Simulation summary

## Ca3Cu2In3 (C2/m)
DFT (r2SCAN) results
elastic constant C44: 29.0 GPa
elastic constant C55: 16.0 GPa
elastic constant C66: 42.2 GPa
elastic constant C15: 1.3 GPa
elastic constant C25: -0.7 GPa
elastic constant C35: -2.4 GPa

## La8PtIn2 (C2/m)
DFT (r2SCAN) results
elastic constant C46: 0.7 GPa

## Ir5Rh4 (I4/mmm), (001) surface, 3.8 Å thick film
hybrid DFT (HSE06) results
computed band gap: 0.00 eV

## KNa2PO3S (Cm), -0.5% equibiaxial strain in (001)
DFT-PBEsol results
lowest optical phonon frequency at Γ (imaginary shown as negative): 81.08 1/cm
orientationally averaged electronic relative permittivity εr,∞: 2.818
n∞ (orientational average): 1.679

## CH3SiNO (Pnma), at 6 GPa
rVV10 results
computed band gap: 5.03 eV

## baghdadite (Ca3ZrSi2O9), N_O, atomic position 4e: 0.38, 0.61, 0.73
r2SCAN with HSE06 band edges results
PL FWHM (300 K, electron capture, initial charge 0): 0.81 eV

## NiV2F12 (P-1)
r2SCAN+U+rVV10 results
EFG Vzz (Ni): -0.52 ×10²¹ V/m²
Ni-site field-gradient asymmetry parameter: 0.56
absolute value of eQV_zz/h at the nickel nucleus: 2.05 MHz
highest nuclear quadrupole resonance frequency of nickel: 1.08 MHz
EFG Vzz (V): 0.84 ×10²¹ V/m²
V-site field-gradient asymmetry parameter: 0.22

## Th6Mn23 (Fm-3m)
r2SCAN+DMFT at 600 K with a fixed double counting results
DMFT-calculated visible light transmission (VLT) through a 10 nm metal layer: 20 %
PM-phase bandgap Eg in the DMFT calculation of optical spectra: 0.0 eV
DMFT optical spectral weight below 0.5 eV relative to band theory: 108 %
α(5000 nm) from DMFT: 26.5 per μm
R(5000 nm) from DMFT: 83 %
solar-weighted absorptance of a smooth, flat surface from dynamical mean-field theory: 35.6 %